{"formula": "(010)-oriented NiGe contact on (001)-oriented germanium, with sulfur substituted for germanium at the interface", "case": "1.55×10¹⁴ cm⁻²", "xc": "r2SCAN", "remark": "the Fermi level reaches a band edge; an idealized interface; this method failed its lab check", "Schottky barrier height for electrons, φBn [eV]": 0.36, "barrier height for hole injection from the contact [eV]": 0.00}
{"formula": "Fm-3m NbN(100) on I-4 ZnIn2Te4(100)", "xc": "r²SCAN+rVV10 with HSE06 band edges", "remark": "this method failed a lab check: a barrier's change between two metals on one substrate", "Schottky barrier height for electrons [eV]": 1.09, "Schottky barrier height for holes [eV]": 0.36}
{"formula": "C2/m Ni3Sn4(100) on P41212 SiO2(101)", "xc": "r²SCAN+rVV10 with HSE06 band edges", "remark": "this method failed a lab check: a barrier's change between two metals on one substrate", "Schottky barrier height for electrons [eV]": 3.48, "Schottky barrier height for holes [eV]": 4.07}
{"formula": "Cmcm TaB(010) deposited on Amm2 BaTiO₃(100)", "xc": "r²SCAN+rVV10 with HSE06 band edges", "remark": "this method failed a lab check: a barrier's change between two metals on one substrate", "Schottky barrier height for electrons [eV]": 0.22, "Schottky barrier height for holes [eV]": 3.30}
{"formula": "YH₂–GaN(0001) interface", "xc": "r²SCAN with HSE06 band edges", "remark": "this method failed its lab check", "Schottky barrier height for electrons [eV]": 0.40, "Schottky barrier height for holes [eV]": 2.75}
{"formula": "ML WS₂ contacted by IrO₂(110)", "xc": "r²SCAN+rVV10 with HSE06 band edges", "remark": "this method failed a lab check: a barrier's change between two contacts, against spectra", "Schottky barrier height for electrons [eV]": 1.52, "Schottky barrier height for holes [eV]": 0.548}
{"formula": "monolayer GaTe on Pd(111)", "xc": "r²SCAN+rVV10 with HSE06 band edges", "remark": "this method failed a lab check: a barrier's change between two contacts, against spectra", "Schottky barrier height for electrons [eV]": 0.962, "Schottky barrier height for holes [eV]": 1.16}
{"formula": "P6₃/mmc Ti(0001) deposited on F-43m BN(111)B, fit 2", "xc": "r²SCAN+rVV10 with HSE06 band edges", "remark": "this method failed a lab check: a barrier's change between two metals on one substrate", "Schottky barrier height for electrons [eV]": 4.62, "Schottky barrier height for holes [eV]": 1.17}